Simulation summary

trigonal W5Ti4 [P-3m1] by DFT-r2SCAN -> conventional cell volume (9 atoms) 144.1 Å³, volume per atom 16.01 Å³
monoclinic Pd2ScAl2 [C2/m] by DFT-PBEsol -> conventional cell volume 164.7 Å³, number of atoms in the cell 10
hexagonal Ti4GeN2S [P-6m2] by DFT-r2SCAN -> conventional cell volume (Z = 1) 99.92 Å³
monoclinic KH2PO3S [Cm] by DFT-r2SCAN -> conventional cell volume 229.4 Å³, number of atoms in the cell 16